Crystal  Space group  Case  Theory  Remark  Result
Sr₃MnSnO₇  I4mm  -  HSE06  -  maximum absolute local magnetic moment on Mn (atomic-sphere integration) 2.61 μB
Ag₂HgZnBr₄  I4̄2m  (2 1 1) face  r2SCAN  perhaps lowered by a distortion  surface formation energy 0.05 J/m²
MnRh3  Pm-3m  -  r2SCAN  metallic, and in good metals electrons carry most of the heat  B/G ratio 1.92; longitudinal elastic wave velocity (vl) 5.81 km/s; speed of sound (transverse waves) 3.22 km/s; average acoustic velocity 3.59 km/s; Debye temperature 446 K; κph,min 1.2 W/(m K)
Cr3MnAl2  P4mm  -  r2SCAN  -  G-modulus 84 GPa
Y₂GeCl₂  -  neutral missing Y atom in a sheet, 45-site supercell, all Δμ = 0 relative to the elemental phases  r2SCAN  -  defect formation enthalpy ΔHf 4.89 eV
Be₄ThN₄  Cmmm  -  r2SCAN, harmonic  -  r2SCAN wavenumber of the lowest Γ-point optical phonon (negative when imaginary) 53 1/cm; largest vibrational wavenumber at the Brillouin-zone centre (r2SCAN, LO shift omitted) 1014 1/cm; lowest r2SCAN phonon frequency at zone-boundary points q = G/2 (negative if imaginary) 13 1/cm; r2SCAN most negative phonon frequency (0 if no imaginary modes) 0 1/cm; ω_max (r2SCAN) 1029 1/cm; average phonon frequency ⟨ω⟩ calculated with r2SCAN 562 1/cm
tetragonal SrTiO₃  I4/mcm  -  r2SCAN  -  net spin moment 0.00 μ_B/atom
BaMg  Imma  -  r2SCAN  -  real part of the dielectric function at 633 nm -3.1; imaginary part of the relative permittivity at 633 nm 11
cubic diamond (C)  -  Mg interstitial defect  HSE06  further charges may be stable  zero-phonon transition energy for electron capture by the q = +2 defect 2.99 eV; structural relaxation energy after a defect of charge +2 captures an electron 1.42 eV; avg. phonon energy (e⁻ capture at q = +2) 48 meV; lower limit on the Huang–Rhys factor for electron capture by a center of charge +2 29.4; configuration-coordinate crossing-point barrier for electron capture by the +2 charge state 0.44 eV; Eem (radiative e⁻ capture, initial charge +2) 1.58 eV
ZnSb₂Te  R3m  -  PET-OMAD-S+D3(BJ) (machine-learned potential)  -  frequency of the lowest Γ-point optical mode (negative values denote imaginary frequencies) 48.06 1/cm
BiCuMo₂O₈  P1  -  r2SCAN  -  ∂Eg/∂p -34.0 meV/GPa; theoretical volumetric deformation potential of the energy gap 2.57 eV; theoretical derivative of the smallest direct gap with respect to ln V 1.57 eV; bulk modulus 75.4 GPa
Cu₂SiO₄  I4̄2d  under biaxial strain of -0.8% in the (001) plane  HSE03  -  largest single-site spin moment (m_max) 0.806 μB; ΔE vs. the undeformed cell 0.783 meV per atom; average of the two in-plane principal stresses (tension taken as positive) -1.354 GPa
KAgSe  P4/nmm  -  r2SCAN+rVV10 shifted to the HSE06 gap  -  theoretical energy difference ΔE (absorption onset minus band gap) 0.03 eV; lowest photon energy with direct absorption coefficient α_dir ≥ 10 μm⁻¹ 2.93 eV; α_dir(589 nm) 4.2 per μm; ideal solar cell efficiency for a 0.5 μm thick absorber with direct absorption only 30.9 %
Sc2MgZr  P4/mmm  (101) surface, ending in Sc over Mg and, on the other side, ending in Zr over Sc  r2SCAN  -  surface energy averaged over both terminations 1.38 J/m²; mean surface stress (fxx + fyy)/2 (tension positive) 1.1 N/m
ZnSe/Zn0.875Cd0.125Se on GaAs(001)  -  -  HSE06+SOC  -  conduction band step from ZnSe to Zn₀.₈₇₅Cd₀.₁₂₅Se -0.139 eV; valence band step from Zn₀.₈₇₅Cd₀.₁₂₅Se to ZnSe -0.040 eV; theoretical bandgap of ZnSe 2.318 eV; theoretical bandgap of Zn₀.₈₇₅Cd₀.₁₂₅Se 2.139 eV
NdCo₂B₂  I4/mmm  (0 0 1) face, top layer a half-occupied layer of Nd, then B  r2SCAN  -  work function Φ 2.00 eV